Calculated properties

Bi7O5F11 (space group C2) was studied in r²SCAN (remark: signs depend on the cell's orientation), where its ionic Pockels coefficient r43 equals -1.61 pm/V, its ionic Pockels coefficient r61 equals 1.37 pm/V, its ionic Pockels coefficient r52 equals -0.62 pm/V, its ionic Pockels coefficient r63 equals -0.19 pm/V, its ionic Pockels coefficient r12 equals -0.24 pm/V and its ionic Pockels coefficient r32 equals -0.12 pm/V.

Within r²SCAN, BaCa(BO3)F (space group Cm) (remark: signs depend on the cell's orientation) is found to have an ionic Pockels coefficient r23 of 2.14 pm/V, an ionic Pockels coefficient r13 of -0.93 pm/V, an ionic Pockels coefficient r51 of -0.73 pm/V, an ionic Pockels coefficient r33 of 0.68 pm/V, an ionic Pockels coefficient r31 of 0.50 pm/V and an ionic Pockels coefficient r62 of 0.49 pm/V.

Within r2SCAN and r2SCAN+rVV10, selenium disulfide (space group C2) (remark: signs depend on the cell's orientation) is found to have an ionic Pockels coefficient r63 of -0.74 pm/V, an ionic Pockels coefficient r43 of -1.55 pm/V, an ionic Pockels coefficient r52 of -0.16 pm/V, an ionic Pockels coefficient r12 of -0.56 pm/V, an ionic Pockels coefficient r41 of -0.08 pm/V and an ionic Pockels coefficient r32 of 0.12 pm/V.

Cu2CdSiS4 (space group I-42m) was studied in r²SCAN (remark: signs depend on the cell's orientation), where its ionic Pockels coefficient r41 equals 0.99 pm/V and its ionic Pockels coefficient r63 equals 0.56 pm/V.

Aurivillius-phase strontium bismuth tantalate (space group Cmc2_1) was studied in r²SCAN (remark: signs depend on the cell's orientation), where its ionic Pockels coefficient r33 equals 16.5 pm/V, its ionic Pockels coefficient r23 equals 13.0 pm/V, its ionic Pockels coefficient r42 equals 11.7 pm/V, its ionic Pockels coefficient r13 equals 2.48 pm/V and its ionic Pockels coefficient r51 equals -0.81 pm/V.

Li2BeSiO4 (space group Pc) was studied in r²SCAN (remark: signs depend on the cell's orientation), where its ionic Pockels coefficient r11 equals 1.03 pm/V, its ionic Pockels coefficient r31 equals -0.58 pm/V, its ionic Pockels coefficient r21 equals -0.47 pm/V, its ionic Pockels coefficient r53 equals -0.38 pm/V, its ionic Pockels coefficient r62 equals -0.39 pm/V and its ionic Pockels coefficient r51 equals -0.06 pm/V.

SrHfSi2O7 (space group C2) was studied in r²SCAN (remark: signs depend on the cell's orientation), where its ionic Pockels coefficient r41 equals 1.66 pm/V, its ionic Pockels coefficient r43 equals -1.37 pm/V, its ionic Pockels coefficient r32 equals -1.09 pm/V, its ionic Pockels coefficient r22 equals 0.43 pm/V, its ionic Pockels coefficient r52 equals 0.38 pm/V and its ionic Pockels coefficient r63 equals 0.22 pm/V.

TiFeRuSi (space group F-43m) was studied in r²SCAN (remark: signs depend on the cell's orientation), where its ionic Pockels coefficient r41 equals -0.17 pm/V.

Bi3(TeO6)(BO3) (space group P63) was studied in r²SCAN (remark: signs depend on the cell's orientation), where its ionic Pockels coefficient r33 equals 4.74 pm/V, its ionic Pockels coefficient r13 equals 3.13 pm/V, its ionic Pockels coefficient r51 equals 1.82 pm/V and its ionic Pockels coefficient r41 equals -0.84 pm/V.

Within r²SCAN, niobium dioxyfluoride (space group Ima2) (remark: signs depend on the cell's orientation) is found to have an ionic Pockels coefficient r33 of -56.3 pm/V, an ionic Pockels coefficient r51 of -25.7 pm/V, an ionic Pockels coefficient r23 of -20.8 pm/V, an ionic Pockels coefficient r13 of -9.62 pm/V and an ionic Pockels coefficient r42 of -7.12 pm/V.

SrGe3S4 (space group Pm) was studied in r²SCAN (remark: signs depend on the cell's orientation), where its ionic Pockels coefficient r33 equals 8.01 pm/V, its ionic Pockels coefficient r62 equals -5.17 pm/V, its ionic Pockels coefficient r23 equals -4.67 pm/V, its ionic Pockels coefficient r53 equals -3.72 pm/V, its ionic Pockels coefficient r31 equals -2.48 pm/V and its ionic Pockels coefficient r51 equals 1.61 pm/V.

Within r²SCAN, GaAs3O9 (space group Cc) (remark: signs depend on the cell's orientation) is found to have an ionic Pockels coefficient r23 of 0.41 pm/V, an ionic Pockels coefficient r42 of 0.32 pm/V, an ionic Pockels coefficient r11 of 0.40 pm/V, an ionic Pockels coefficient r33 of -0.12 pm/V, an ionic Pockels coefficient r13 of -0.28 pm/V and an ionic Pockels coefficient r51 of -0.07 pm/V.

ordered MgTe0.25Se0.75 (space group R3m) was studied in r2SCAN and r2SCAN+rVV10 (remark: signs depend on the cell's orientation), where its ionic Pockels coefficient r13 equals -0.23 pm/V, its ionic Pockels coefficient r22 equals 0.49 pm/V, its ionic Pockels coefficient r51 equals -0.35 pm/V and its ionic Pockels coefficient r33 equals 0.93 pm/V.

Within r²SCAN, potassium plumbate (space group Cmc2_1) (remark: signs depend on the cell's orientation) is found to have an ionic Pockels coefficient r42 of 0.99 pm/V, an ionic Pockels coefficient r23 of -0.25 pm/V, an ionic Pockels coefficient r51 of -0.67 pm/V, an ionic Pockels coefficient r13 of 0.38 pm/V and an ionic Pockels coefficient r33 of 0.98 pm/V.

BiGeSbO6 (space group P312) was studied in r²SCAN (remark: signs depend on the cell's orientation), where its ionic Pockels coefficient r22 equals 0.43 pm/V and its ionic Pockels coefficient r41 equals -0.11 pm/V.

Within r²SCAN, YCuSeS (space group P3m1) (remark: signs depend on the cell's orientation) is found to have an ionic Pockels coefficient r33 of -0.10 pm/V, an ionic Pockels coefficient r22 of -1.21 pm/V, an ionic Pockels coefficient r51 of 0.68 pm/V and an ionic Pockels coefficient r13 of 1.07 pm/V.

CaYAsSe (space group R3m) was studied in r2SCAN and r2SCAN+rVV10 (remark: signs depend on the cell's orientation), where its ionic Pockels coefficient r22 equals -0.01 pm/V, its ionic Pockels coefficient r13 equals -1.71 pm/V, its ionic Pockels coefficient r33 equals -0.82 pm/V and its ionic Pockels coefficient r51 equals -0.79 pm/V.

LiC3O3N3H3Cl (space group R3m) was studied in r2SCAN and r2SCAN+rVV10 (remark: signs depend on the cell's orientation), where its ionic Pockels coefficient r33 equals 0.63 pm/V, its ionic Pockels coefficient r51 equals -0.19 pm/V, its ionic Pockels coefficient r22 equals 0.99 pm/V and its ionic Pockels coefficient r13 equals 0.28 pm/V.

Sr2ZnSb2 (space group Cmc21) was studied in r2SCAN and r2SCAN+rVV10 (remark: signs depend on the cell's orientation), where its ionic Pockels coefficient r33 equals -1.27 pm/V, its ionic Pockels coefficient r42 equals -0.52 pm/V, its ionic Pockels coefficient r13 equals 0.16 pm/V, its ionic Pockels coefficient r51 equals 0.05 pm/V and its ionic Pockels coefficient r23 equals 0.43 pm/V.

MgIn2TiO6 (space group R3) was studied in r²SCAN (remark: signs depend on the cell's orientation), where its ionic Pockels coefficient r33 equals -6.15 pm/V, its ionic Pockels coefficient r13 equals -3.11 pm/V, its ionic Pockels coefficient r11 equals -1.92 pm/V, its ionic Pockels coefficient r51 equals -1.47 pm/V, its ionic Pockels coefficient r22 equals 0.72 pm/V and its ionic Pockels coefficient r41 equals 0.34 pm/V.

half-Heusler zirconium nickel tin was studied in r²SCAN (remark: signs depend on the cell's orientation), where its ionic Pockels coefficient r41 equals -0.54 pm/V.

Within r2SCAN and r2SCAN+rVV10, CdSbP (space group C2) (remark: signs depend on the cell's orientation) is found to have an ionic Pockels coefficient r32 of -2.97 pm/V, an ionic Pockels coefficient r52 of 1.39 pm/V, an ionic Pockels coefficient r22 of -0.64 pm/V, an ionic Pockels coefficient r61 of 0.13 pm/V, an ionic Pockels coefficient r41 of 0.10 pm/V and an ionic Pockels coefficient r63 of 0.17 pm/V.